| formula | space group | system | theory | result |
|---|---|---|---|---|
| CdZn2Te3 | Cc, #9 | calculated at 300 K | r2SCAN+rVV10 | phonon thermal conductivity along the a axis 6.2 W/(m·K); LTC along the b-axis 5.5 W/(m·K); κph ∥ c 5.9 W/(m·K) |
| MgGa2TeSe3 | P1, #1 | calculated at 600 K | r2SCAN+rVV10 | phonon thermal conductivity along the a axis 2.5 W/(m·K); LTC along the b-axis 2.5 W/(m·K); κph ∥ c 3.4 W/(m·K) |
| Ba4SrS5 | Immm, #71 | calculated at 300 K | r2SCAN+rVV10 | phonon thermal conductivity (κph) 5.0 W/(m·K); kL (no isotope scattering) 5.0 W/(m·K); lattice thermal conductivity at a grain size of 100 nm 2.7 W/(m·K); phonon thermal diffusivity Dph 4.0 mm²/s; volumetric heat capacity at constant volume 1.26 MJ/(m³ K); mode-heat-capacity-weighted average anharmonic linewidth as a percentage of frequency 2.3 |
| Tm2MgSe4 spinel | - | calculated at 600 K | r2SCAN+rVV10 | phonon thermal conductivity (κph) 2.5 W/(m·K); kL (no isotope scattering) 2.6 W/(m·K); lattice thermal conductivity at a grain size of 100 nm 1.6 W/(m·K); phonon thermal diffusivity Dph 1.7 mm²/s; volumetric heat capacity at constant volume 1.53 MJ/(m³ K); mode-heat-capacity-weighted average anharmonic linewidth as a percentage of frequency 3.0 |